Simulation summary

r2SCAN meta-GGA gives RbCrSe<sub>2</sub> in R3m (at 300 K) a lattice thermal conductivity within one 100 nm grain (a) of 4.0 W/(m K), a lattice thermal conductivity within one 100 nm grain (b) of 4.0 W/(m K) and a lattice thermal conductivity within one 100 nm grain (c) of 1.6 W/(m K). Measurements on SnO (P4/nmm) find a cohesive energy of 4.3 eV per atom (heat of atomization of crystalline solid). Measurements on SnO (tetragonal, P4/nmm) find a density of 6.45 g/cm³ (298 K). r2SCAN+rVV10 gives SnO in Cmce a density of 6.33 g/cm³, an energy above competing phases of 191 meV/atom and a cohesive energy of 4.43 eV/atom. r2SCAN+U and HSE06 predicts that GdCrO3 in Pnma has a highest polar longitudinal frequency of 713 cm-1. HSE06 hybrid DFT predicts that Sr<sub>2</sub>YBiO<sub>2</sub>Te<sub>3</sub> in Cm has a calculated band gap of 2.44 eV. r2SCAN meta-GGA gives La5Ge3S in P63/mcm a resistivity times mean free path along worst axis of 66.8 ×10⁻¹⁶ Ω m² and a spin polarisation of current of 75 %. DFT-LDA gives YCuPb5 in P4/mmm a density of states within about 0.2 eV of the Fermi level of 0.499 states/eV per atom. r2SCAN meta-GGA gives GaAs<sub>3</sub>O<sub>9</sub> in Cc a nearest neighbours (As–O) of 1.64 Å and a nearest neighbours (Ga–O) of 1.95 Å. r2SCAN meta-GGA gives VOs in Pm-3m a states at the Fermi level of 0.76 per eV per atom. r2SCAN+rVV10 predicts that La<sub>8</sub>Bi<sub>4</sub>AsTe<sub>3</sub> in R-3m has a mean interband ε2 from 800 to 2500 nm of 1.8. HSE06 hybrid DFT predicts that Pb<sub>4</sub>Cd<sub>2</sub>Se<sub>5</sub>Te (10-10) in P-3m1 (7.4 Å film) has a mean distance to the nearest neighbour of 2.745 Å, a distance between the film's outermost nuclei of 8.037 Å and a shortest distance between two atoms of 2.588 Å. HSE06 hybrid DFT predicts that interstitial N in amorphous Sc2O3 (remark: this method failed its lab check; a learned potential made the glass) has a standard deviation over sites of the transition level above valence band (+1/0) of 0.49 eV, a standard deviation over sites of the transition level above valence band (0/-1) of 0.26 eV, a standard deviation over sites of the transition level above valence band (-1/-2) of 0.35 eV, a standard deviation over sites of the transition level above valence band (-2/-3) of 0.33 eV, a standard deviation over sites of the transition level above valence band (+1/-1) of 0.35 eV and a standard deviation over sites of the transition level above valence band (-1/-3) of 0.21 eV. r2SCAN+rVV10 predicts that C<sub>7</sub>H<sub>5</sub>IO in P2<sub>1</sub>2<sub>1</sub>2<sub>1</sub> has an electrons per atom (filled shells, C 2p) of 2.7, a band centre from the valence band top (filled shells, C 2p) of -4.85 eV, an electrons per atom (filled shells, H 1s) of 0.7, a band centre from the valence band top (filled shells, H 1s) of -5.88 eV, an electrons per atom (filled shells, O 2p) of 4.6 and a band centre from the valence band top (filled shells, O 2p) of -3.71 eV. HSEsol+SOC gives Cr<sub>2</sub>MoVN<sub>4</sub> in P3m1 (+2.4% biaxial strain in the (0001) plane, other dimensions held) a density of states within about 0.2 eV of the Fermi level of 0.345 states/eV per atom, an energy relative to the unstrained cell of 26.32 meV/atom and a mean in-plane stress, positive in tension of 19.71 GPa. r2SCAN meta-GGA predicts that Tb<sub>2</sub>Mg in I4/mmm (remark: 4f moments left out) has a largest atomic moment of 0.21 μB, a magnetisation of 0.11 T and a size of the spin polarisation at Fermi level of 15 %. HSE06 hybrid DFT predicts that K3 O6 Rb1 in R3̄c, no. 167 has a calculated band gap of 0.00 eV. GGA-PBEsol predicts that WMnCrAl in F-43m (remark: without LO-TO splitting) has a highest zone-center phonon of 359 cm-1. GGA-PBEsol gives Ta<sub>2</sub>VSiC<sub>4</sub> in P3m1 an elastic constant C33 of 333.9 GPa, an elastic constant C44 of 51.03 GPa, a Poisson's ratio (Hill average) of 0.352, a longitudinal speed of sound in a polycrystal of 6.113 km/s, a transverse speed of sound in a polycrystal of 2.919 km/s and an elastic Debye temperature of 422.5 K. r2SCAN+U+rVV10 gives LiTl2CrCl6 in P-3m1 a field gradient Vzz (Li) of 0.046 ×10²¹ V/m², a field gradient's asymmetry (Li) of 0.00, a quadrupole coupling size (Li) of 0.045 MHz, a highest NQR line (Li) of 0.022 MHz, a field gradient Vzz (Tl) of 3.98 ×10²¹ V/m² and a field gradient's asymmetry (Tl) of 0.00. HSE06 hybrid DFT gives Hg2Mg2Se3Te in P-4m2 (-1.6% biaxial strain in the (100) plane) a lattice constant c of 11.94 Å, a density of 5.882 g/cm³, a mean distance to the nearest neighbour of 2.628 Å, a shortest distance from Hg to its first shell of neighbours of 2.674 Å, a longest distance from Hg to its first shell of neighbours of 2.790 Å and a strain normal to the (100) plane of 1.508 %. r2SCAN meta-GGA gives CeRuB₂ in Pnma an interband ε2 (3 eV) of 19 and an interband ε2 (5 eV) of 11. HSE06 hybrid DFT predicts that Mn<sub>3</sub>S<sub>4</sub> in C2/m has a calculated band gap of 0.00 eV. r2SCAN+U predicts that Na2BaMn(PO4)2 in P-3m1 has a log moment slope with log volume of 0.02 and a hydrostatic bulk modulus of 85.7 GPa. r2SCAN with HSE06 band edges predicts that interstitial N in CdCN2 in R-3m has a transition level above valence band (-2/-3) of 2.51 eV and a transition level below conduction band (-2/-3) of 1.12 eV. r2SCAN+rVV10 predicts that Cs<sub>2</sub>ThPuS<sub>4</sub> in P2/m has a states at the Fermi level of 0.40 per eV per atom. r2SCAN+U+rVV10 shifted to the HSE06 gap predicts that BiMnCl<sub>6</sub> in C2 has a calculated onset above band gap of 0.13 eV, an onset of direct absorption at 10 per μm of 2.74 eV, a direct absorption at 589 nm of 7.1 per μm and an efficiency of an ideal solar cell 0.5 μm thick by direct absorption of 21.0 %. r2SCAN+U gives WSiO<sub>4</sub> in Cc a largest atomic moment of 0.95 μB, a magnetisation of 0.00 T and a lead of parallel spins over the best other order of -10 meV per magnetic atom. r2SCAN with HSE06 band edges gives a Ba vacancy (V<sub>Ba</sub>) in BaTi<sub>5</sub>O<sub>11</sub> (barium pentatitanate) in P2<sub>1</sub>/c (remark: further charges may be stable) a zero phonon line (electron capture at charge +2) of 2.88 eV, a relaxation energy (electron capture at charge +2) of 1.87 eV and an emission width at 300 K (electron capture at charge +2) of 0.89 eV. r2SCAN meta-GGA gives Mg<sub>2</sub>BN<sub>2</sub>Br in C2/c a hole mass (at 19° from [101]) of 1.4 m_e, a hole mass (along [10−1]) of 1.6 m_e and a hole mass (along b) of 7.4 m_e. r2SCAN meta-GGA predicts that double perovskite Sr<sub>2</sub>YbSbO<sub>6</sub> (10-1) (O termination above O and O) has a filled surface states above valence top of 0.21 eV and a tensile surface stress averaged over directions of 1.1 N/m. HLE17 predicts that Zr<sub>2</sub>Pt<sub>2</sub>GePb in R3m has a calculated smallest direct gap of 1.071 eV. r2SCAN meta-GGA gives PtAu2Cu4 in I4/mmm a lattice constant a of 5.462 Å and a lattice constant c of 7.123 Å. r2SCAN+rVV10 gives C26H39Cl2N2O4Sc in C2 a mean Bader charge (N) of -1.28 e, a mean Bader charge (H) of 0.03 e, a mean Bader charge (Sc) of 2.04 e, a mean Bader charge (C) of 0.21 e, a mean Bader charge (O) of -1.13 e and a mean Bader charge (Cl) of -0.74 e.